Calculated properties

When Tl₅I₅Cl in C2/m is calculated with r2SCAN+rVV10, the volume of the conventional unit cell (22 atoms) is 886.2 Å³.
When Ta₃TiRu₄ in Im-3m is calculated with SevenNet-0 (machine-learned potential), the volume of the conventional unit cell (Z = 2) is 251.6 Å³ and the volume per atom is 15.73 Å³.
When V₃Nb₃CN₅ in Cm is calculated with PBE, the volume of the conventional unit cell is 237.3 Å³, the number of atoms in the cell is 24 and the volume per atom is 9.889 Å³.
We ran r2SCAN on Ag3AuS6 in P1 and found that its volume of the conventional unit cell is 208.8 Å³ and its number of atoms in the cell is 10.
We ran r2SCAN+SOC on Al₃BP₄ in P-43m and found that its volume of the conventional unit cell (Z = 1) is 145.2 Å³.
We ran r2SCAN+rVV10 on Ba₂MgPd₂Al in Ibam and found that its volume of the conventional unit cell is 661.2 Å³ and its number of formula units Z is 4.
When ZnP4 in P21/c is calculated with r2SCAN, the volume of the conventional unit cell is 183.8 Å³ and the number of atoms in the cell is 10.
When YOI in P4/nmm is calculated with PBE+D3(BJ), the volume of the conventional unit cell is 139.4 Å³ and the number of atoms in the cell is 6.
We ran PBEsol on ScAl₄InN₆ in C2/m and found that its volume of the conventional unit cell (24 atoms) is 230.3 Å³ and its volume per atom is 9.597 Å³.
When Gd₂O₂(CN₂) (gadolinium oxycarbodiimide) in P-3m1 is calculated with r2SCAN+rVV10, the volume of the conventional unit cell is 100.7 Å³ and the number of atoms in the cell is 7.
We ran TPSS on In₇P in P-6m2 and found that its volume of the conventional unit cell (8 atoms) is 199.7 Å³.
We ran PBE on CsCl-type ruthenium monoaluminide and found that its volume of the conventional unit cell is 27.08 Å³ and its number of atoms in the cell is 2.
When BaScPd2 in P4/mmm is calculated with r2SCAN, the volume of the conventional unit cell (Z = 1) is 90.48 Å³.
When Al4As3P in P-43m is calculated with PET-MAD-S 1.6+D3(BJ) (machine-learned potential), the volume of the conventional unit cell is 175.9 Å³ and the number of atoms in the cell is 8.
When Au₄SnSb₂ in C2/c is calculated with r2SCAN, the volume of the conventional unit cell is 621.3 Å³ and the number of atoms in the cell is 28.
When CdMg₃Se₄ in Pmm2 is calculated with PBEsol, the volume of the conventional unit cell is 213.3 Å³, the number of formula units Z is 1 and the volume per atom is 26.67 Å³.
We ran PBEsol on Pd3Sn in Fm-3m and found that its volume of the conventional unit cell is 252.1 Å³ and its number of formula units Z is 4.
We ran r2SCAN on PdSi₂ in Fm-3m and found that its volume of the conventional unit cell (12 atoms) is 191.8 Å³ and its volume per atom is 15.98 Å³.
We ran PET-OMAD-S (machine-learned potential) on wurtzite cadmium(II) telluride and found that its volume of the conventional unit cell (4 atoms) is 137.1 Å³ and its volume per atom is 34.27 Å³.
When LiCa₂Mn₂P₃ in Cmcm is calculated with HSE06, the volume of the conventional unit cell (32 atoms) is 639.7 Å³.
We ran HSE06+D3 on roaldite (tetrairon mononitride) and found that its volume of the conventional unit cell is 54.25 Å³, its number of formula units Z is 1 and its volume per atom is 10.85 Å³.
When Cd2Cu4S5Se in P3m1 is calculated with PBEsol, the volume of the conventional unit cell is 234.9 Å³ and the number of atoms in the cell is 12.
When LaPrNi₈Ru₂ in Pmma is calculated with r2SCAN, the volume of the conventional unit cell (Z = 2) is 355.9 Å³ and the volume per atom is 14.83 Å³.
We ran r2SCAN+D3(BJ) on InGaSb2 in P3m1 and found that its volume of the conventional unit cell (4 atoms) is 126.0 Å³.